Computed values

Task: estimate the r2SCAN with HSE06 band edges result for C on O's site in CaAs2O6 (space group P-31m) (in the growth that favours it most) (remark: further charges may be stable).
Answer: formation energy with Fermi level at valence band top (charge +4) -4.29 eV, formation energy with Fermi level at valence band top (charge +1) 3.21 eV, formation energy with Fermi level at valence band top (charge 0) 6.15 eV and formation energy with Fermi level at valence band top (charge -1) 10.36 eV

Task: estimate the DFT (PBEsol) result for the (11-20) surface of Ba2PtPdGa6 (space group R-3m) (13.1 Å film) (remark: doubtful: the cells may differ in a second way, such as a distortion that only some of them made, so their differences needn't come from the stated change).
Answer: surface energy 0.85 J/m²

Q: What does DFT (LDA) give for Al2CuAgS4 (space group I-4)?
A: The hole mass (harmonic mean over directions) is 0.786 m_e.

Q: What does DFT (r2SCAN) give for Sn-119 Moessbauer spectrometry of Sn6Fe6Y (space group P6/mmm)?
A: The mean isomer shift against CaSnO3 or SnO2 is 1.78 mm/s.

Q: What does r2SCAN+U give for the (001) surface of FeHP2O7 (space group P2_1/c) (top layer H, then Fe)?
A: The filled surface states above valence top is 0.74 eV and the tensile surface stress averaged over directions is 0.7 N/m.

Q: What does DFT (r2SCAN) give for Ca on the Ba site in BiBa2I (space group R-3m) (1 in 14)?
A: The substitution energy is 0.59 eV.

Task: estimate the DFT (r2SCAN) result for Cu2GeSe4 (space group I-42m).
Answer: colour CIELAB (L*) 48, colour CIELAB (a*) -11, colour CIELAB (b*) -1 and colour CIELAB (C*) 11

Q: What does LAK give for CoPS3 (space group C2/m)?
A: The density of states within about 0.2 eV of the Fermi level is 0.532 states/eV per atom.